1. CdTeMoO$_6$ in P-42$_1$m: PET-OMAD-S+D3(BJ) (machine-learned potential) unit cell volume (Z = 2) 242.5 Å³
2. Sn$_6$O in P-31m: r2SCAN unit-cell volume (7 atoms) 170.1 Å³
3. FeSn$_2$C$_6$N$_6$ in P-3: r2SCAN+rVV10 unit-cell volume 229.8 Å³, number of atoms in the cell 15, volume per atom 15.32 Å³
4. tungsten diarsenide (WAs$_2$) in C2/m: r2SCAN+rVV10 cell volume (12 atoms) 202.2 Å³, volume per atom 16.85 Å³
5. Mn3Al2Si4 in I4/mmm: r2SCAN unit cell volume (18 atoms) 211.7 Å³
6. CoPdSi$_4$ in R-3m: MACE-MPA-0 (machine-learned potential) volume of the conventional unit cell (hexagonal axes) 523.3 Å³, number of formula units Z 6
7. In$_4$ZnP$_4$S in R3m: HSE06 unit cell volume (hexagonal axes) 742.1 Å³, number of atoms in the cell 30, volume per atom 24.74 Å³
8. Pd3Bi2S2 in I213: r2SCAN volume of the unit cell (28 atoms) 590.2 Å³
9. ZnFeMn$_2$N in P4/mmm: r2SCAN cell volume V (5 atoms) 59.20 Å³
10. Sn$_2$Pb$_5$S$_5$Se$_2$ in R3m: MACE-MPA-0 (machine-learned potential) volume of the conventional unit cell (hexagonal axes) 1150 Å³, number of formula units Z 3, volume per atom 27.38 Å³
11. V$_2$HfC$_2$ in R-3m: PBEsol conventional cell volume (hexagonal axes, 15 atoms) 170.5 Å³
12. zinc-blende germanium carbide: PBE cell volume V (Z = 4) 97.66 Å³, volume per atom 12.21 Å³